Calculated properties

1. hexagonal Zr$_6$SiAs$_2$ (space group P$\bar{6}$2m): DFT (PBEsol) volume of the conventional unit cell (Z = 1) 173.5 Å³, volume per atom 19.28 Å³
2. Hf2CrCd (space group P4/mmm): r2SCAN meta-GGA volume of the conventional unit cell 75.29 Å³, number of formula units Z 1
3. rhombohedral Cs$_4$CaNi$_3$F$_{12}$ (space group R$\bar{3}$m): r²SCAN+U volume of the conventional unit cell (hexagonal axes, Z = 3) 1009 Å³
4. GaSiO3 (space group P-31m): HSE06 hybrid DFT volume of the conventional unit cell 114.3 Å³, number of formula units Z 2
5. H6Li2N3Rb (space group #63): r²SCAN+rVV10 volume of the conventional unit cell 479.5 Å³, number of formula units Z 4
6. rhombohedral LiIn$_2$BiI$_6$ (space group R3): vdW-DF3-opt2 volume of the conventional unit cell (hexagonal axes, 30 atoms) 1295 Å³
7. triclinic MgAl$_2$SiO$_6$ (space group P$\bar{1}$): r2SCAN meta-GGA volume of the conventional unit cell 193.0 Å³, number of atoms in the cell 20, volume per atom 9.650 Å³
8. orthorhombic La$_5$Pd$_6$In$_{11}$ (space group Cmmm): r2SCAN meta-GGA volume of the conventional unit cell 1038 Å³, number of atoms in the cell 44
9. monoclinic CsInSe$_2$ (space group C2/c): PBEsol+D3(BJ) volume of the conventional unit cell (Z = 4) 527.1 Å³
10. trigonal Ta$_2$Si (space group P$\bar{3}$m1): r2SCAN meta-GGA volume of the conventional unit cell 52.57 Å³, number of formula units Z 1
11. triclinic RbInSi$_2$S$_6$ (space group P1): r²SCAN+rVV10 volume of the conventional unit cell 242.3 Å³, number of atoms in the cell 10
12. monoclinic GaAl$_3$Sb$_4$ (space group Cm): r2SCAN meta-GGA volume of the conventional unit cell (16 atoms) 470.4 Å³
13. tetragonal FrCdP (space group P4/nmm): r2SCAN meta-GGA volume of the conventional unit cell 190.0 Å³, number of formula units Z 2
14. trigonal Co$_2$GaGe$_2$ (space group P$\bar{3}$m1): MS-B86bl volume of the conventional unit cell (5 atoms) 67.42 Å³, volume per atom 13.48 Å³
15. rhombohedral MgSnO$_2$ (space group R3m): DFT-LDA volume of the conventional unit cell (hexagonal axes) 176.4 Å³, number of atoms in the cell 12, volume per atom 14.70 Å³
16. trigonal Sr$_2$YFe$_3$O$_9$ (space group P$\bar{3}$m1): CHGNet 0.3.0 (machine-learned potential) volume of the conventional unit cell (Z = 1) 177.2 Å³, volume per atom 11.81 Å³
17. Cu3Co2Se4 (space group P-42m): r2SCAN meta-GGA volume of the conventional unit cell 170.8 Å³, number of atoms in the cell 9
18. tetragonal Na$_4$GaGe (space group P4/nmm): r2SCAN meta-GGA volume of the conventional unit cell 357.6 Å³, number of atoms in the cell 12
19. CdHg2TeSeS (space group Cc): r2SCAN meta-GGA volume of the conventional unit cell 716.9 Å³, number of formula units Z 4, volume per atom 29.87 Å³
20. tetragonal Ba$_2$SrInO (space group P4/mmm): MACE-MPA-0 (machine-learned potential) volume of the conventional unit cell 161.4 Å³, number of atoms in the cell 5
21. γ-LiIO$_3$: r2SCAN meta-GGA volume of the conventional unit cell (20 atoms) 285.0 Å³
22. rhombohedral Mg$_2$CdZn$_2$Se$_5$ (space group R3m): r²SCAN+D3(BJ)-ATM volume of the conventional unit cell (hexagonal axes) 749.8 Å³, number of formula units Z 3, volume per atom 24.99 Å³
23. orthorhombic Ti$_5$Ga (space group Cmmm): DFT (PBEsol) volume of the conventional unit cell 192.5 Å³, number of formula units Z 2, volume per atom 16.04 Å³
24. triclinic Cu$_8$Mg$_{16}$PtIn$_7$Se$_{32}$ (space group P1): r²SCAN+rVV10 volume of the conventional unit cell 1597 Å³, number of atoms in the cell 64
25. Sr4AlGa3Si4H4 (space group P3m1): DFT (PBEsol) volume of the conventional unit cell 290.7 Å³, number of atoms in the cell 16, volume per atom 18.17 Å³
26. rhombohedral Li$_4$Ti$_3$Cl$_8$ (space group R3m): r2SCAN meta-GGA volume of the conventional unit cell (hexagonal axes, 45 atoms) 802.8 Å³, volume per atom 17.84 Å³
27. orthorhombic V$_3$(BO$_3$)$_2$ (space group Pnnm): r2SCAN meta-GGA volume of the conventional unit cell (Z = 2) 215.8 Å³, volume per atom 9.810 Å³
28. tetragonal GaAlN$_2$ (space group P$\bar{4}$m2): HSE06 hybrid DFT volume of the conventional unit cell (8 atoms) 86.98 Å³
29. orthorhombic CaB$_2$H$_8$ (space group Fddd): r2SCAN meta-GGA volume of the conventional unit cell 1009 Å³, number of formula units Z 8
30. CoZnTe2 (space group P3m1): DFT (PBE) volume of the conventional unit cell (4 atoms) 108.1 Å³, volume per atom 27.03 Å³
31. monoclinic InGaN$_2$ (space group Cm): MACE-MPA-0 (machine-learned potential) volume of the conventional unit cell (16 atoms) 220.2 Å³
32. hexagonal TaSi$_2$ (space group P6/mmm): DFT (PBEsol) volume of the conventional unit cell (Z = 1) 43.44 Å³, volume per atom 14.48 Å³